r²SCAN gives ErCl3 [P63/m, hexagonal] a unit-cell volume (Z = 2) of 203.5 Å³. revTPSS predicts that HfTaCSi [R3m, rhombohedral] has a conventional cell volume (hexagonal axes, Z = 3) of 173.9 Å³.